Simulation summary

LiCuIn2S4 [I-4]
functional: r2SCAN+rVV10
conventional cell volume: 345.8 Å³
number of atoms in the cell: 16
volume per atom: 21.61 Å³

Zr2Rh12P7 [P-3]
functional: r²SCAN
conventional cell volume (Z = 1): 296.7 Å³

CaMnTe2O8 [C2/m]
functional: SCAN+rVV10
conventional cell volume (24 atoms): 332.9 Å³

LiRhAl2 [Fm-3m]
functional: SCAN
conventional cell volume: 212.3 Å³
number of atoms in the cell: 16
volume per atom: 13.27 Å³

CoPt2 [P-3m1]
functional: r²SCAN
conventional cell volume (3 atoms): 42.48 Å³

CoCu4Ti7 [Cmm2]
functional: MACE-MPA-0 (machine-learned potential)
conventional cell volume: 361.9 Å³
number of atoms in the cell: 24

Na3Ce2SmS6 [C2/m]
functional: r²SCAN
conventional cell volume: 588.2 Å³
number of atoms in the cell: 24

La3CuPbSe7 [P63]
functional: PBEsol
conventional cell volume: 615.5 Å³
number of formula units Z: 2

LaPt3Ga2 [P6/mmm]
functional: r²SCAN
conventional cell volume (Z = 1): 109.8 Å³

Nb3Mn5Co3Al [P3m1]
functional: PBEsol
conventional cell volume (12 atoms): 147.1 Å³

Ni3Sn-type Mn3Sn
functional: r²SCAN
conventional cell volume: 132.0 Å³
number of atoms in the cell: 8
volume per atom: 16.50 Å³

PdPt3Sn4S4 [Pca21]
functional: r2SCAN+rVV10
conventional cell volume: 925.4 Å³
number of atoms in the cell: 48